We ran MACE-MPA-0+D3(BJ) (machine-learned potential) on zirconium silicate (space group Cmmm) and found that its volume of the unit cell (Z = 2) is 124.6 Å³ and its volume per atom is 10.38 Å³. We ran BEEF-vdW on AgCuB2Se4 (space group I-4) and found that its volume of the unit cell (Z = 2) is 301.7 Å³ and its volume per atom is 18.85 Å³. When TeAsBr (space group C2/m) is calculated with HSE06+D3, the volume of the unit cell (12 atoms) is 346.0 Å³. When Cd3HgSe4 (space group P-43m) is calculated with r2SCAN+rVV10, the volume of the unit cell is 228.3 Å³ and the number of formula units Z is 1. We ran r2SCAN on ZrTiCr2Ge2 (space group P4/nmm) and found that its volume of the unit cell is 196.0 Å³ and its number of atoms in the cell is 12. We ran CHGNet 0.3.0 (machine-learned potential) on NiPtGe2 (space group P2_1/c) (remark: doubtful: it relaxed to a cell whose proportions differ from the given one's by over 8%) and found that its volume of the unit cell is 247.8 Å³ and its number of formula units Z is 4. We ran r2SCAN on tantalum (space group Im-3m) and found that its volume of the unit cell is 36.32 Å³ and its number of atoms in the cell is 2. When Mo3GeSi5 (space group I4mm) is calculated with optPBE-vdW, the volume of the unit cell (Z = 2) is 253.9 Å³. We ran PBEsol on AuAg2Ge (space group F-43m) and found that its volume of the unit cell (Z = 4) is 273.0 Å³. When AgH4YO4 (space group P2/m) is calculated with MACE-MPA-0+D3(BJ) (machine-learned potential), the volume of the unit cell (10 atoms) is 106.3 Å³. When Si2CGe (space group P-4m2) is calculated with PBEsol, the volume of the unit cell is 119.8 Å³, the number of atoms in the cell is 8 and the volume per atom is 14.97 Å³. We ran PBEsol on Bi6PtFe (space group C2/m) and found that its volume of the unit cell is 880.2 Å³, its number of atoms in the cell is 32 and its volume per atom is 27.51 Å³. We ran rVV10 on ZnGe2SnO5 (space group P3m1) and found that its volume of the unit cell (Z = 1) is 135.7 Å³. We ran HSE06 on Hg2Mg4SSe5 (space group Cm) and found that its volume of the unit cell is 640.8 Å³, its number of formula units Z is 2 and its volume per atom is 26.70 Å³. We ran LDA on NaK2RbI4 (space group P2/m) and found that its volume of the unit cell (8 atoms) is 312.4 Å³ and its volume per atom is 39.05 Å³. We ran HSE06 on IrPtLaP2 (space group I-4m2) and found that its volume of the unit cell is 176.6 Å³ and its number of atoms in the cell is 10. When ilmenite-type magnesium metagermanate is calculated with LDA, the volume of the unit cell (hexagonal axes) is 285.1 Å³ and the number of formula units Z is 6. When ordered Mg0.5Zn0.5O (space group Pna2_1) is calculated with PBE, the volume of the unit cell is 196.0 Å³ and the number of atoms in the cell is 16. When Mo2S3Te (space group P3m1) is calculated with LDA, the volume of the unit cell is 111.9 Å³ and the number of formula units Z is 1. When CrTiF5 (space group C2/c) is calculated with r2SCAN, the volume of the unit cell (28 atoms) is 386.7 Å³. When BaNaSF (space group P4/nmm) is calculated with r2SCAN+D3(BJ)-ATM, the volume of the unit cell is 177.9 Å³ and the number of formula units Z is 2. When Mo5Ta2 (space group C2/m) is calculated with EAM (force field), the volume of the unit cell (Z = 2) is 226.8 Å³. We ran PBEsol on P2Se5 (space group Fdd2) and found that its volume of the unit cell (Z = 8) is 1560 Å³ and its volume per atom is 27.87 Å³. We ran r2SCAN+U+rVV10 on CsMn4Cl9 (space group I41/a) and found that its volume of the unit cell is 1383 Å³, its number of atoms in the cell is 56 and its volume per atom is 24.69 Å³.